According to r2SCAN+rVV10, CuMgCdInSe4 (I-4) has a modulus of elasticity of 50 GPa.

According to r2SCAN+rVV10, C₇₅H₂₅ glass (at.%, 2.653 g/cm3) (remark: a learned potential made the glass) has a modulus of elasticity of 472 GPa, a mean coordination number (MCN) of 3.61, a mean bond length ⟨d⟩ of 1.502 Å, a formation energy of 0.355 eV atom⁻¹ and a scalar pressure of 18 GPa.